[r²SCAN+rVV10] P42/mnm RuO2(110) on Pnma CaSc2O4(001): shortest distance across = 2.04 Å, interface dipole = 0.42 eV
[r²SCAN+rVV10] hexagonal ZrNi₃(101̄0)/tetragonal Ga₂AsP(100) [zincblende (110)]: shortest distance across = 2.10 Å, interface dipole = 0.33 eV